GaAs (space group No. 194) | DFT-PBEsol | energy of formation: -0.02 eV/atom; vs measured: GaAs (F-43m): formation enthalpy = -71 kJ/mol (298 K)